r²SCAN+U shifted to the HSE06 gap predicts that MoFeLaCaO6 in Pc, No. 7 has a n (λ = 589 nm, E nearly ⊥ ab) of 1.70, a refractive index at 589 nm for light polarized at 9° to a of 2.06 and an index of refraction for b-polarized light (589 nm) of 2.18.
HSE06 gives NaSmTe2 in R-3m a S_undoped(900 K) with DOS scattering of -363 uV/K.